compound & space group & method & reflectance (450 nm) [%] & reflectance (550 nm) [%] & reflectance (633 nm) [%] & reflectance (650 nm) [%] \\
\hline
NaSi17 & Fd-3m & DFT-r2SCAN & 40 & 34 & 31 & 30 \\
ScRh$_4$Zn$_3$ & R$\bar{3}$m & DFT-r2SCAN & 47 & 50 & 51 & 51 \\
Ba$_5$LaS$_6$ & C2/m & r²SCAN+rVV10 & 15 & 11 & 8 & 8 \\
La2IrPdAu & P4/nmm & DFT-r2SCAN & 50 & 50 & 52 & 52 \\
Pr2MgGe2 & P4/mbm & DFT-r2SCAN & 47 & 48 & 47 & 47 \\
HfZrPt2 & Amm2 & DFT-r2SCAN & 47 & 49 & 54 & 54 \\
LaPt$_2$O$_4$ & I4$_1$/a & DFT-r2SCAN & 18 & 10 & 11 & 13 \\
MnCo$_2$Ru & P4/mmm & DFT-r2SCAN & 69 & 70 & 67 & 66 \\
Ca$_3$Zn$_2$P$_4$ & C2/m & DFT-r2SCAN & 39 & 34 & 32 & 31 \\
La2PdAu3As4 & P-4m2 & DFT-r2SCAN & 50 & 52 & 52 & 52 \\
spinel Ni$_3$O$_4$ & - & r²SCAN+U & 21 & 29 & 39 & 41 \\
Sc2IrGa8 & P4/mmm & DFT-r2SCAN & 60 & 62 & 61 & 61 \\
Sc$_2$Mg$_2$Ag$_2$AuIn & P$\bar{4}$m2 & DFT-r2SCAN & 36 & 44 & 54 & 56 \\
Y$_6$Rh$_5$Ir & Cmmm & DFT-r2SCAN & 32 & 45 & 57 & 59 \\
Hf$_2$Ti$_2$C$_3$ & C2/m & DFT-r2SCAN & 43 & 42 & 42 & 43 \\
Y2Pd6P3 & P-62m & DFT-r2SCAN & 54 & 52 & 54 & 54 \\
Sc2Mg5In & Amm2 & DFT-r2SCAN & 53 & 59 & 61 & 61 \\
Sr$_2$Ni$_3$PdAs$_4$ & P$\bar{4}$m2 & DFT-r2SCAN & 26 & 46 & 59 & 60 \\
La$_3$RuI$_3$ & P2$_1$/m & r²SCAN+rVV10 & 30 & 27 & 26 & 25 \\
LaRhIrGa2 & P4/nmm & DFT-r2SCAN & 54 & 55 & 51 & 51 \\
La$_2$InBi$_5$ & Cmmm & r²SCAN+rVV10 & 63 & 65 & 65 & 65 \\
Hf$_2$Zr$_3$Rh$_2$ & C2/m & DFT-r2SCAN & 53 & 55 & 56 & 56 \\
Ti$_2$Ru$_3$Si & Cmmm & DFT-r2SCAN & 58 & 57 & 55 & 55 \\
Cs$_3$Au$_2$Br$_7$ & I4/mmm & r²SCAN+rVV10 & 11 & 7 & 16 & 19 \\